Simulation summary

YFeNiSi2 (I-4m2, no. 119) by DFT-r2SCAN → shear modulus 81.5 GPa, Young's modulus 202 GPa, Poisson ratio 0.24, density 5.72 g/cm³, hydrostatic bulk modulus 128 GPa, universal anisotropy index 0.12
Ag2ZnIn2S5 (Cm, no. 8) by DFT-r2SCAN → shear modulus 18.2 GPa, Young's modulus 49.8 GPa, Poisson ratio 0.37, density 4.75 g/cm³, hydrostatic bulk modulus 61.9 GPa, universal anisotropy index 1.2
Ti4MoC5 (R-3m) by DFT-r2SCAN → shear modulus 207 GPa, Young's modulus 499 GPa
Ni7Ge8 (P2/m) by DFT-r2SCAN → shear modulus 67.8 GPa, Young's modulus 176 GPa, Poisson ratio 0.30, density 8.05 g/cm³, hydrostatic bulk modulus 144 GPa, universal anisotropy index 0.35
GaCrS3 (C2/c, no. 15) by DFT-r2SCAN → shear modulus 46.8 GPa, Young's modulus 118 GPa, Poisson ratio 0.27, density 3.85 g/cm³, hydrostatic bulk modulus 84.2 GPa, universal anisotropy index 0.18
DyMn6Ge6 (P6/mmm, no. 191) by DFT-r2SCAN → shear modulus 97.3 GPa, Young's modulus 235 GPa, Poisson ratio 0.21, density 8.15 g/cm³, hydrostatic bulk modulus 134 GPa, universal anisotropy index 0.11
K3Mn2O8 (R-3m, no. 166) by DFT-r2SCAN → shear modulus 17 GPa, Young's modulus 42 GPa
InBr3 (P-3) by DFT-r2SCAN → shear modulus 13 GPa, Young's modulus 33 GPa
ordered Ba0.5Ca0.5Au2 (P6/mmm, no. 191) by DFT-r2SCAN → shear modulus 18 GPa, Young's modulus 49 GPa
Nd4Pt3Ga16 (P4/mmm, no. 123) by DFT-r2SCAN → shear modulus 50 GPa, Young's modulus 127 GPa
SrCa2(TeO3)3 (P21, no. 4) by DFT-r2SCAN → shear modulus 18.2 GPa, Young's modulus 45.3 GPa, Poisson ratio 0.24, density 4.33 g/cm³, hydrostatic bulk modulus 25.3 GPa, universal anisotropy index 1.3
Sr4CuAg3 (Pmm2, no. 25) by DFT-r2SCAN → shear modulus 15.0 GPa, Young's modulus 38.5 GPa, Poisson ratio 0.29, density 4.97 g/cm³, hydrostatic bulk modulus 29.7 GPa, universal anisotropy index 0.30